Ca₄Ge₆Ir₇ (space group Im3̄m, #229) (face: (1 0 0)) was studied in DFT-r2SCAN, where its surface energy weighted by Wulff facet area fractions equals 1.52 J m⁻², its Wulff shape flatness equals 1, its elongation of the equilibrium crystal habit equals 1, its sphericity of the Wulff shape equals 0.98, its 5 nm particle formation energy equals -0.463 eV atom⁻¹ and its relative area of the {100} form in the equilibrium morphology equals 7 %. NTaTi (space group P4/nmm, #129) was studied in DFT-r2SCAN, where its surface energy weighted by Wulff facet area fractions equals 2.13 J m⁻², its relative area of the most exposed facet family in the Wulff construction equals 38 %, its Wulff shape flatness equals 1.083, its elongation of the equilibrium crystal habit equals 1, its sphericity of the Wulff shape equals 0.87 and its 5 nm particle formation energy equals -1.017 eV atom⁻¹. Within r2SCAN+rVV10, CsCu₁₅Sn₁₆ (space group P3̄m1, #164) is found to have a surface energy weighted by Wulff facet area fractions of 0.69 J m⁻², a relative area of the most exposed facet family in the Wulff construction of 51 %, a Wulff shape flatness of 1.94, an elongation of the equilibrium crystal habit of 1, a sphericity of the Wulff shape of 0.82 and a 5 nm particle formation energy of 0.108 eV atom⁻¹. Within DFT-r2SCAN, Rh₂Ti (space group Cmmm, #65) is found to have a surface energy weighted by Wulff facet area fractions of 2.42 J m⁻², a relative area of the most exposed facet family in the Wulff construction of 33 %, a Wulff shape flatness of 1.05, an elongation of the equilibrium crystal habit of 1.01, a sphericity of the Wulff shape of 0.96 and a 5 nm particle formation energy of -0.488 eV atom⁻¹. Al₃CoY₃ (space group Imm2, #44) was studied in DFT-r2SCAN, where its surface energy weighted by Wulff facet area fractions equals 1.147 J m⁻², its relative area of the most exposed facet family in the Wulff construction equals 28 %, its Wulff shape flatness equals 1.19, its elongation of the equilibrium crystal habit equals 1.13, its sphericity of the Wulff shape equals 0.92 and its 5 nm particle formation energy equals -0.170 eV atom⁻¹. Within r2SCAN+rVV10, Hf2TcIn (space group Fm-3m) (remark: with most of the surface rearranged) is found to have a surface energy weighted by Wulff facet area fractions of 1.84 J m⁻², a Wulff shape flatness of 1, an elongation of the equilibrium crystal habit of 1, a sphericity of the Wulff shape of 0.96 and a 5 nm particle formation energy of -0.011 eV atom⁻¹. Bi₂Cu₅Sn₄ (space group P3̄m1, #164) was studied in r2SCAN+rVV10 (remark: with most of the surface rearranged), where its surface energy weighted by Wulff facet area fractions equals 0.64 J m⁻², its relative area of the most exposed facet family in the Wulff construction equals 47 %, its Wulff shape flatness equals 2.12, its elongation of the equilibrium crystal habit equals 1, its sphericity of the Wulff shape equals 0.84 and its 5 nm particle formation energy equals 0.152 eV atom⁻¹.